Computed values

Task: estimate the PET-OMat-S (machine-learned potential) result for ZnN6 in C2 (-1.6% (001) biaxial strain).
Answer: volume 15.1 Å³/atom

Task: estimate the r2SCAN+U+rVV10 shifted to the HSE06 gap result for Ni(CH3O2N2)2·2H2O in C2/c.
Answer: refractive index at long wavelengths 1.61, electronic permittivity 2.58, refractive index at 589 nm 1.62, birefringence at long wavelengths 0.157, birefringence at 589 nm 0.164 and Abbe number 61

Task: estimate the r2SCAN+rVV10 with HSE06 band edges result for Ga_In in In7GaP8 in F-43m (under growth conditions most conducive to the defect, on the 4a site at (0, 0, 0)).
Answer: formation energy with Fermi level in mid gap 0.02 eV

Q: What does r2SCAN with HSE06 band edges give for Zn_Ga in MgGa4O7 in C2/c (8f position, fractional coordinates 0.12, 0.44, 0.71, synthesis conditions most favouring the defect)?
A: The formation energy with Fermi level in mid gap is 1.30 eV.

Task: estimate the r2SCAN+U shifted to the HSE06 gap result for EuFeTeO6 in P-31c.
Answer: calculated onset above band gap 0.03 eV, onset of direct absorption at 10 per μm 2.56 eV, direct absorption at 589 nm 0.00 per μm and efficiency of an ideal solar cell 0.5 μm thick by direct absorption 12.5 %

Q: What does HSE06 hybrid DFT give for Cu2ZnGeTe2S2 in C2?
A: The calculated least direct gap is 1.02 eV, the calculated band gap with spin-orbit coupling is 0.92 eV and the calculated least direct gap with spin-orbit coupling is 0.93 eV.

Task: estimate the r2SCAN meta-GGA result for Au2In3Al in P-4m2.
Answer: states at the Fermi level per eV per atom of its element (Au 5d) 0.063, states at the Fermi level per eV per atom of its element (In 5s) 0.082, states at the Fermi level per eV per atom of its element (In 5p) 0.32 and states at the Fermi level per eV per atom of its element (Al 3p) 0.31

Q: What does r2SCAN meta-GGA give for CsCuScS3 in Cmcm?
A: The Neel temperature is 47 K, the mean field temperature is 93 K, the Curie Weiss temperature is 82 K and the magnon bandwidth is 125 meV.

Q: What does HSE06 hybrid DFT give for a (311)-oriented surface of half-Heusler YAuSn in F-43m (terminated by a half-occupied layer of Au over Sn, from the bulk band edges)?
A: The surface electron affinity is 3.72 eV.

Q: What does r2SCAN+U give for GeMoO4 in I4_1md?
A: The hole mass (in the ab plane) is 2.4 m_e and the hole mass (along c) is 4.3 m_e.

Task: estimate the r2SCAN+rVV10 result for a-Ge–Sb–Te–Se (28 at.% Ge, 16 at.% Sb, 29 at.% Te and 27 at.% Se) (remark: a learned potential made the glass).
Answer: electronic dielectric constant 14.4 and static dielectric constant 28.3

Task: estimate the r2SCAN+rVV10 result for P63/mmc Ti2GaC(0001) on P42/mnm TaO2(110).
Answer: work of separation 3.56 J/m², shortest distance across 1.87 Å and contact potential 0.566 eV

In experiments on AgGaS2 (I-42d), the shear modulus is 19 GPa, the Young's modulus is 52 GPa, the Poisson's ratio is 0.37, the density is 4.72 g/cm³ (chalcopyrite, X-ray) and the bulk modulus is 66.8 GPa.
Task: estimate the r2SCAN meta-GGA result for tetragonal AgGaS2.
Answer: shear modulus 20.3 GPa, Young's modulus 55.3 GPa, Poisson ratio 0.37, density 4.66 g/cm³, hydrostatic bulk modulus 68.2 GPa and universal anisotropy index 0.73

Q: What does r2SCAN+U+rVV10 give for CrF5 in Pbcm?
A: The isochoric specific heat at 298 K is 0.784 J/(g K).

Task: estimate the r2SCAN meta-GGA result for BaNiC2 in Amm2.
Answer: quadrupole coupling size (Ni) 48.2 MHz, highest NQR line (Ni) 24.2 MHz, field gradient Vzz (C) -4.58 ×10²¹ V/m² and field gradient's asymmetry (C) 0.60

Q: What does r2SCAN+U give for CoMnFe(PO4)3 in Pm?
A: The calculated band gap is 0.98 eV.

Q: What does r2SCAN meta-GGA give for Zr2Ti2Co in C2/m?
A: The width of hyperbolic range is 0.00 eV and the mean interband ε2 from 800 to 2500 nm is 50.

Task: estimate the r2SCAN+rVV10 with HSE06 band edges result for N on Te's site in Au3NbTe4 in P-43m.
Answer: transition level above valence band (0/-1) 0.05 eV and transition level below conduction band (0/-1) 1.52 eV

Task: estimate the r2SCAN meta-GGA result for La2PtZn in P2_1/m.
Answer: width of hyperbolic range 0.00 eV and mean interband ε2 from 800 to 2500 nm 43

Task: estimate the r2SCAN+rVV10 result for SrPbIn2I6 in R3.
Answer: electrons per atom (filled shells, I 5p) 5.4 and band centre from the valence band top (filled shells, I 5p) -2.04 eV

As measured, BaC2 (I4/mmm) has a formation enthalpy of -17.7 kcal/mol (298 K).
Task: estimate the optB86b-vdW result for tetragonal BaC2 in I4/mmm.
Answer: energy of formation -0.01 eV/atom

Task: estimate the HSE06+SOC result for the Mg0.3125Cd0.0625Zn0.625O/ZnO heterojunction on ZnO(0001) (remark: this method failed a lab check: barrier for holes).
Answer: hole barrier from the first layer into the second -0.155 eV

Q: What does WC give for AgScPbO4 in I-4 (remark: doubtful: it relaxed to a cell whose proportions differ from the given one's by over 8%; without LO-TO splitting)?
A: The top optical phonon is 632 cm-1.

Task: estimate the r2SCAN meta-GGA result for AuSb2Se in Pmmm.
Answer: states at the Fermi level 0.39 per eV per atom

Task: estimate the r2SCAN+U result for LiV4O10 in Pmn2_1.
Answer: density 3.35 g/cm³ and energy above competing phases 23 meV/atom

Task: estimate the HSEsol result for NbCoSe2 in P-4m2 (+3.6% (001) biaxial strain).
Answer: net moment 0.17 μB/atom

Task: estimate the r2SCAN+rVV10 result for Sb3Te2 in R-3m.
Answer: volume 30.5 Å³/atom

Task: estimate the r2SCAN meta-GGA result for ThRu2Al10 in Cmcm.
Answer: root-mean-square Fermi velocity 4.02 10⁵ m/s, plasma frequency along a 1.88 eV, plasma frequency along b 2.29 eV and plasma frequency along c 2.34 eV

Task: estimate the r2SCAN meta-GGA result for CaTeO4 in Pbcn.
Answer: electrons per atom (filled shells, Te 5s) 0.7, band centre from the valence band top (filled shells, Te 5s) -9.21 eV, electrons per atom (filled shells, Te 5p) 1.3, band centre from the valence band top (filled shells, Te 5p) -5.05 eV, electrons per atom (filled shells, O 2p) 5.1 and band centre from the valence band top (filled shells, O 2p) -2.05 eV

Q: What does r2SCAN meta-GGA give for AgAu2 in P-3m1?
A: The states at the Fermi level is 0.27 per eV per atom.

Q: What does HSE06 hybrid DFT give for the (001) surface of CsSCN in Pnma (ending in S over Cs, from the bulk band edges)?
A: The surface electron affinity is 0.68 eV.

Q: What does r2SCAN+rVV10 give for C8H12CdN10O2 in Cc?
A: The electron mass (at 9° from the normal to the bc plane) is 5.7 m_e and the electron mass (at 9° from c) is 7.5 m_e.